First-principles data

V6IrAu [Pm-3]; r²SCAN; unit cell volume 110.8 Å³; number of formula units Z 1
ordered ZnS0.75Se0.25 [P3m1, trigonal]; Stillinger-Weber (force field); unit cell volume (16 atoms) 329.6 Å³
Zn5In2S8 [I-4m2, tetragonal]; PET-OMat-S+D3(BJ) (machine-learned potential); unit cell volume 639.8 Å³; number of atoms in the cell 30; volume per atom 21.33 Å³
Ga3Al2P2As3 [R3m]; MACE-MPA-0 (machine-learned potential); unit cell volume (hexagonal axes, 30 atoms) 670.4 Å³
Co3Al [Fm-3m, cubic]; r²SCAN; unit cell volume 181.0 Å³; number of formula units Z 4
NiCu2 [Fm-3m, cubic]; r2SCAN+rVV10; unit cell volume (12 atoms) 156.1 Å³; volume per atom 13.00 Å³
Pt5NiGeSi2 [I-4m2, tetragonal]; BEEF-vdW; unit cell volume 287.8 Å³; number of atoms in the cell 18
Cu2Ge2Te3 [P1, triclinic]; r2SCAN+rVV10; unit cell volume 1449 Å³; number of formula units Z 8
TiNiIr [P63/mmc, hexagonal]; r²SCAN; unit cell volume (6 atoms) 78.96 Å³; volume per atom 13.16 Å³
InAlSe2 [Pnma, orthorhombic]; LDA; unit cell volume 402.4 Å³; number of formula units Z 4
SnCd3Se4 [I4/mmm, tetragonal]; PET-MAD-S 1.6 (machine-learned potential); unit cell volume 382.9 Å³; number of formula units Z 2
La4GeBiS2 [P2/m, monoclinic]; r2SCAN+rVV10; unit cell volume 235.5 Å³; number of formula units Z 1
Sr2AgO2Cl [R-3m, rhombohedral]; SevenNet-l3i5+D3(BJ) (machine-learned potential); unit cell volume (hexagonal axes) 397.1 Å³; number of formula units Z 3
inverse Heusler Fe2NiSi; r2SCAN-L; unit cell volume 178.6 Å³; number of formula units Z 4
WMoS2Te2 [P-6m2]; rev-vdW-DF2; unit cell volume 130.9 Å³; number of atoms in the cell 6
CSi5 [Cmc21]; LDA; unit cell volume (24 atoms) 413.2 Å³; volume per atom 17.22 Å³